Calculations on CuRbTe$_{3}$ in P2$_{1}$/c with r2SCAN+rVV10 yield a unit cell volume (20 atoms) of 679.8 Å³.
Calculations on ZnHg$_{3}$S$_{2}$Se$_{2}$ in Cmm2 with GGA-PBEsol yield a volume of the unit cell (16 atoms) of 407.8 Å³ and a volume per atom of 25.49 Å³.
With PET-OMAD-S (machine-learned potential), we obtain for AlGaAsSb in P3m1 a cell volume V of 205.8 Å³ and a number of atoms in the cell of 8.
With PET-MAD-S 1.6+D3(BJ) (machine-learned potential), we obtain for PdCs$_{2}$H$_{3}$Cl in Amm2 (remark: doubtful: it relaxed to a cell whose proportions differ from the given one's by over 8%) a unit cell volume of 322.7 Å³ and a number of formula units Z of 2.